Ba2Ni5Sn4 (C2/m) | DFT (r2SCAN) | hull distance 67 meV atom⁻¹ | atomisation energy per atom 4.01 eV per atom | density of states at the Fermi level 0.61 per eV per atom | bare Sommerfeld coefficient 15.7 mJ/(mol K²) | ρ_calc 7.02 g/cc | DFT+SOC formation energy -0.339 eV per atom